First-principles data

BaNd2ZnS5 [I4/mcm] by r2SCAN -> VB1–VB2 splitting 0.41 eV
NaCa2TcH6 [Fm-3m] by r2SCAN -> VB1–VB2 splitting 0.00 eV
C13H15AlN2 [P-1] by r2SCAN+rVV10 -> VB1–VB2 splitting 0.22 eV
Cs2PtBr2F4 [I4/mmm] by r2SCAN+rVV10 -> VB1–VB2 splitting 0.00 eV
TlPmGeBr6 [P312] by r2SCAN+rVV10 -> VB1–VB2 splitting 1.04 eV
Li8Bi2Po [Immm] by r2SCAN -> VB1–VB2 splitting 0.06 eV
BiRhO3 [R3c] by r2SCAN -> VB1–VB2 splitting 0.19 eV
YZnSbO [P4/nmm] by r2SCAN -> VB1–VB2 splitting 0.00 eV